First-principles data

Crystal, Space group, Functional, Maximum magnitude of the atomic-sphere moment μ(Fe) [μB], Maximum magnitude of the atomic-sphere moment μ(Hg) [μB], Maximum magnitude of the atomic-sphere moment μ(Cl) [μB]
RbHgFe2Cl8, C2/m, DFT-HSE06, 3.89, 0.33, 0.15